DFT results

1. Ni(001)/fluorite-type CaF2(111): r²SCAN+rVV10 (remark: this method failed a lab check: a work of adhesion's change between two substrates) interface separation energy 0.61 J/m^2, adhesion work (no more than twice the surface energy of the metal) 0.61 J/m^2, Young contact angle θ_Y 142 degrees
2. NdSe(100)/Ti5Si4(001) interface: r²SCAN+rVV10 work of separation per unit area 1.62 J/m^2, shortest nearest-neighbour distance across the interface 2.56 Å, work function of NdSe minus that of Ti5Si4 -1.09 eV
3. MgAl2O4(110)/Bi2Al4O9(100) interface: r²SCAN+rVV10 work of separation per unit area 1.29 J/m^2, shortest nearest-neighbour distance across the interface 1.76 Å, interface dipole 0.840 eV
4. Re(0001)/Ag(111) interface, fit 2: r²SCAN+rVV10 work of separation per unit area 2.85 J/m^2, shortest nearest-neighbour distance across the interface 2.71 Å, work function of Re minus that of Ag 0.528 eV
5. AgScSe2(10-10)/Sb2Te3(0001) interface: r²SCAN+rVV10 work of separation per unit area 0.31 J/m^2, shortest nearest-neighbour distance across the interface 2.91 Å, interface dipole 0.68 eV
6. BaNbO3(111)/rhombohedral Ga2O3(0001) interface: r²SCAN+rVV10 (remark: this method failed a lab check: work of separation) work of separation per unit area 2.32 J/m^2
7. Sr(001)/Zr-ended aluminium diboride-type ZrB2(0001): r²SCAN+rVV10 interface separation energy 1.63 J/m^2, adhesion work (no more than twice the surface energy of the metal) 0.84 J/m^2, Young contact angle θ_Y 0 degrees, interfacial distance 3.18 Å
8. Cmcm TiSi2(010) on Fm-3m CaS(100): r²SCAN+rVV10 (remark: this method failed a lab check: work of separation) work of separation per unit area 0.87 J/m^2
9. P63/mmc Zr(0001) on Fm-3m HfN(100): r²SCAN+rVV10 work of separation per unit area 3.20 J/m^2, shortest nearest-neighbour distance across the interface 2.35 Å, work function of Zr minus that of HfN 2.23 eV
10. CdAs2O6(10-11)/YOF(0001) interface: r²SCAN+rVV10 work of separation per unit area 0.77 J/m^2, shortest nearest-neighbour distance across the interface 1.96 Å, interface dipole 0.62 eV
11. P212121 GeF2(100) on Fddd RuAl2(101): r²SCAN+rVV10 work of separation per unit area 1.52 J/m^2, shortest nearest-neighbour distance across the interface 1.79 Å, interface dipole -0.721 eV
12. Bi(0001)/Ti-ended 211 MAX-type Ti2SnC(0001): r²SCAN+rVV10 interface separation energy 1.83 J/m^2, Young contact angle θ_Y 0 degrees, interfacial distance 2.43 Å